First-principles data

r2SCAN+rVV10 run on TlThBr5 (space group Immm) finished: energy above hull = 141 meV/atom, cohesive energy = 3.86 eV/atom, density = 4.33 g/cm³, formation energy with spin-orbit coupling = -1.531 eV/atom
r2SCAN+rVV10 run on (NH4)2RuCl6 (space group Fm-3m) finished: energy above hull = 0.0 meV/atom, cohesive energy = 3.28 eV/atom, density = 2.54 g/cm³